Simulation summary

Sr2AlO3F in P4/nmm, tetragonal, temp. 300 K / DFT-r2SCAN / grain-interior phonon thermal conductivity parallel to a at 100 nm grain size: 6.7 W m-1 K-1 / phonon thermal conductivity in the b direction inside one 100 nm grain: 6.7 W m-1 K-1 / lattice contribution to the thermal conductivity along c within one grain of size 100 nm: 2.0 W m-1 K-1
KLi2(OH)3 in P21/m, monoclinic / r²SCAN+rVV10 / rms displacement of O along the a axis at 298 K: 0.120 Å / √⟨u_b²⟩ of O at 298 K: 0.120 Å / 298 K rms displacement ⟨u_c²⟩^(1/2) of oxygen atoms: 0.121 Å / rms displacement of H along the a axis at 298 K: 0.152 Å / √⟨u_b²⟩ of H at 298 K: 0.181 Å / 298 K rms displacement ⟨u_c²⟩^(1/2) of hydrogen atoms: 0.149 Å
hexagonal gallium monotelluride / HSE06+SOC / Seebeck coefficient S of the undoped material at 600 K: -63 μV/K
Mg3BiN in Pm-3m, cubic, O_{N} defect, under the most favorable growth conditions for the defect / r²SCAN with HSE06 band edges (remark: further charges may be stable) / ΔE_f(q = +1) with the Fermi energy at the VBM: -0.03 eV / ΔE_f(q = 0) with the Fermi energy at the VBM: 1.23 eV
BiScS2 in P1, at 300 K / r²SCAN+rVV10 / κ_L,a: 2.4 W m-1 K-1 / κ_L along b: 2.1 W m-1 K-1 / phonon thermal conductivity parallel to c: 0.73 W m-1 K-1
aluminum chloride oxide in Pca21, orthorhombic / r²SCAN+rVV10 / E_form: -2.66 eV per atom [lab value: AlOCl (orthorhombic): formation enthalpy -793.3 kJ/mol (298 K)]
CoPd2Ag in P4/mmm, tetragonal / DFT-r2SCAN / per-atom electron population of the occupied Co(3d) states: 7.5 / centre of gravity of the occupied Co 3d states with respect to the Fermi energy: -2.99 eV / per-atom electron population of the occupied Pd(4d) states: 9.4 / centre of gravity of the occupied Pd 4d states with respect to the Fermi energy: -2.90 eV / per-atom electron population of the occupied Ag(4d) states: 9.9 / centre of gravity of the occupied Ag 4d states with respect to the Fermi energy: -4.49 eV
SrBi2FeO6 in R3, rhombohedral / r²SCAN+U / shortest Fe–O bond length: 2.01 Å / shortest Bi–O bond length: 2.23 Å / shortest Sr–O bond length: 2.41 Å